compound  symmetry  method  result
Mn2ZnAs2  Cm, #8  r2SCAN  vertical energy spacing from the valence band edge to the next band below 1.22 eV; smallest vertical gap to the next band up among states near the conduction band edge 0.22 eV; smallest energy separation to the next band among states near the valence band maximum 0.51 eV
NaGe2H2(OH)  R-3m, #166  r2SCAN+rVV10  vertical energy spacing from the valence band edge to the next band below 0.00 eV; smallest vertical gap to the next band up among states near the conduction band edge 0.12 eV; smallest energy separation to the next band among states near the valence band maximum 0.00 eV; electron effective mass averaged in the layer plane 0.07 mₑ
KSn2I5  I4/mcm, #140  r2SCAN+rVV10  vertical energy spacing from the valence band edge to the next band below 0.22 eV; smallest vertical gap to the next band up among states near the conduction band edge 0.61 eV; smallest energy separation to the next band among states near the valence band maximum 0.00 eV
YSnSbO6  P321, #150  a calculation of effective masses (r2SCAN on HSE06's structure, without spin-orbit coupling)  vertical energy spacing from the valence band edge to the next band below 0.09 eV; smallest vertical gap to the next band up among states near the conduction band edge 1.66 eV
YSc2Se3Cl3  P-1, #2  r2SCAN+rVV10  vertical energy spacing from the valence band edge to the next band below 0.41 eV; smallest vertical gap to the next band up among states near the conduction band edge 0.00 eV; smallest energy separation to the next band among states near the valence band maximum 0.32 eV; magnitude of the exchange splitting of the conduction band edge 0.00 eV; magnitude of the exchange splitting of the valence band edge 0.00 eV; avg. intralayer hole eff. mass 0.43 mₑ
AgCrGeS4  Pm, #6  r2SCAN  vertical energy spacing from the valence band edge to the next band below 0.18 eV; smallest vertical gap to the next band up among states near the conduction band edge 0.89 eV; smallest energy separation to the next band among states near the valence band maximum 0.18 eV
CsCrBr3  C2/c, #15  r2SCAN+rVV10  vertical energy spacing from the valence band edge to the next band below 1.14 eV; smallest vertical gap to the next band up among states near the conduction band edge 1.80 eV; smallest energy separation to the next band among states near the valence band maximum 0.95 eV
LaAgTiO4  P4/nmm, #129  r2SCAN  vertical energy spacing from the valence band edge to the next band below 0.00 eV; smallest vertical gap to the next band up among states near the conduction band edge 0.67 eV; smallest energy separation to the next band among states near the valence band maximum 0.00 eV